First-principles data

r2SCAN+rVV10 predicts that the (0001) surface of Sr5Bi3 (P63/mcm) (ending in Sr3Bi3 over 2 Sr) has a work function of 3.11 eV.
r2SCAN gives the (0001) Ga1 La1 Zn1 surface (P63/mmc, #194) (terminated by a half layer of La, with ZnGa beneath) a work function of 1.93 eV.
r2SCAN+rVV10 predicts that the (01-15) surface of SrSn2As2 (R-3m) (ending in SnAs over Sr) has a work function of 3.37 eV.
PBEsol predicts that a (010)-oriented slab of Al1 Ti2 (about 9 Å thick, with In for the outermost Al) has a work function of 4.46 eV.